Simulation summary

Q: What does r²SCAN+U give for Ni2Se3O8 in C2/c?
A: The energy above hull (E_hull) is 20 meV atom⁻¹ and the density ρ is 4.41 g/cm³.

In the lab, GaAs (F-43m) shows a defect level above the valence band of 28.4 meV (for Mg, acceptor on Ga site) and a defect level above the valence band of 0.028 eV (for Mg, shallow acceptor).
Q: What does r²SCAN with HSE06 band edges give for a Mg-on-Ga substitution (Mg(Ga)) in cubic gallium monoarsenide?
A: The (0/1−) level relative to the valence band maximum is 0.03 eV and the (0/1−) level's depth below the conduction band minimum is 1.32 eV.